formula & symmetry & method & max. principal RI (λ = 532 nm) \\
\hline
rhombohedral Pb4Zr3TiO12 & No. 161 & r2SCAN with the gap of HSE06, with independent particles & 2.46 \\